Task: estimate the DFT (r2SCAN) result for Mg₇Pt₂Au₂ in Imm2.
Answer: E_f -0.64 eV/atom

Q: What does r2SCAN+rVV10 give for Tl₂HI₂ in C2/m?
A: The E_f is -0.51 eV/atom.

Q: What does DFT (r2SCAN) give for TiTaRe4 in F-43m?
A: The E_f is -0.18 eV/atom.

Task: estimate the r2SCAN+rVV10 result for K6IBr3Cl2 in C2/m.
Answer: E_f -2.02 eV/atom

Q: What does r2SCAN+rVV10, corrected for spin-orbit coupling give for Cs₂ZnSn₃Se₈ in P2₁2₁2₁?
A: The E_f is -0.80 eV/atom.

Q: What does RPBE give for β-Nb₃Br₈ (remark: it relaxed far from the starting structure)?
A: The E_f is -0.90 eV/atom.

Task: estimate the DFT (r2SCAN) result for Sc2GaTe in P63/mmc.
Answer: E_f -0.85 eV/atom

Q: What does r2SCAN+D3(BJ)-ATM give for LiNbO3-type ZnTiO3 in R3c?
A: The E_f is -2.65 eV/atom.
When ZnTiO3 (R-3) is measured, the formation enthalpy is -309.1 kcal/mol (298 K).